melt-quenched amorphous Zn33.9Hf10.7O55.4 by r2SCAN+rVV10 (remark: a learned potential made the glass) -> site-averaged Hf Born charge 4.82 e, site-averaged O Born charge -2.22 e, site-averaged Zn Born charge 2.11 e
Al2InNP2 (Imm2), pressurized to 2 GPa by DFT-PBEsol -> softest optical mode frequency at q = 0 (negative if unstable) 122.6 cm-1, lattice thermal conductivity at room temperature, averaged over x, y and z 27.34 W/mK, isotropic average of the lattice thermal conductivity tensor at room temperature in the absence of isotopic disorder 27.41 W/mK